Calculated properties

Ga5Al3N4As4 [R3m] by DFT-PBEsol -> unit cell volume (hexagonal axes) 789.6 Å³, number of atoms in the cell 48, volume per atom 16.45 Å³
K4BN2Cl [Fdd2] by DFT-r2SCAN -> volume of the conventional unit cell 1703 Å³, number of formula units Z 8
WNiAl3 [I4mm] by SevenNet-l3i5 (machine-learned potential) -> conventional cell volume 139.4 Å³, number of atoms in the cell 10
Co1 Sc4 [No. 87] by DFT-r2SCAN -> volume of the conventional unit cell 209.7 Å³, number of atoms in the cell 10, volume per atom 20.97 Å³
Mg3SeTe2 [Imm2] by DFT-PBEsol -> unit cell volume 369.5 Å³, number of formula units Z 2
Cd2 Ge1 Hf1 O6 [No. 146] by PET-OMat-S (machine-learned potential) -> unit cell volume (hexagonal axes) 355.2 Å³, number of atoms in the cell 30, volume per atom 11.84 Å³
rocksalt ZrN [No. 225] by DFT-r2SCAN -> unit cell volume 96.55 Å³, number of atoms in the cell 8
Hf2 Rh3 Sm1 [No. 123] by DFT-r2SCAN -> cell volume 111.5 Å³, number of formula units Z 1
Al4 As2 N1 Sb1 [No. 25] by MACE-MPA-0 (machine-learned potential) (remark: doubtful: it relaxed to a cell whose proportions differ from the given one's by over 8%) -> conventional cell volume 163.9 Å³, number of atoms in the cell 8
Mo2 Nb1 Pt2 Si6 [No. 8] by r2SCAN+SOC -> cell volume (Z = 2) 317.3 Å³
Co4 Ga1 La1 [No. 191] by DFT-r2SCAN -> volume of the conventional unit cell 274.7 Å³, number of atoms in the cell 18
O4 Sc2 Zn1 [No. 160] by rigid-ion Morse (force field) -> volume of the conventional unit cell (hexagonal axes, 21 atoms) 260.3 Å³